Within DFT (r2SCAN), amorphous W55B40Ta5 (remark: a learned potential made the glass) is found to have a ρKG(300 K) of 170 μΩ·cm.
Within DFT (r2SCAN), amorphous Ta50Ir50 (remark: a learned potential made the glass; some cells are partly ordered) is found to have a ρKG(300 K) of 208 μΩ·cm.
Within DFT (r2SCAN), amorphous Ni44Pt31B18P7 (remark: a learned potential made the glass) is found to have a ρKG(300 K) of 120 μΩ·cm.
Within DFT (r2SCAN), amorphous W50B27Ta15Si8 (remark: a learned potential made the glass) is found to have a ρKG(300 K) of 181 μΩ·cm.